formula & space group & method & result \\
\hline
Sc$_{12}$Co$_5$Zn & No. 71 & r2SCAN & largest sphere-integrated spin magnetic moment 1.19 μB \\
Ba3Al & Cmcm & r2SCAN & largest sphere-integrated spin magnetic moment 0.09 μB \\
La$_4$TiSn$_8$ & No. 25 & r2SCAN & largest sphere-integrated spin magnetic moment 0.90 μB \\
Cs$_3$Fe$_2$Br$_9$ & No. 194 & r2SCAN+U+rVV10 & largest sphere-integrated spin magnetic moment 3.97 μB; ΔE (lowest non-altermagnetic order minus lowest altermagnetic order) -16 meV per magnetic atom \\
Co3B7O13Br & F222 & r2SCAN+U & largest sphere-integrated spin magnetic moment 2.60 μB \\
La$_5$FeAu$_2$ & No. 55 & r2SCAN & largest sphere-integrated spin magnetic moment 0.85 μB; ΔE (lowest non-altermagnetic order minus lowest altermagnetic order) -12 meV per magnetic atom \\
MnSn$_3$Br$_6$Cl$_2$ & No. 12 & r2SCAN+U+rVV10 & largest sphere-integrated spin magnetic moment 4.56 μB \\
HfTi$_2$Bi & No. 123 & r2SCAN & largest sphere-integrated spin magnetic moment 1.06 μB; ΔE (lowest non-altermagnetic order minus lowest altermagnetic order) -80 meV per magnetic atom \\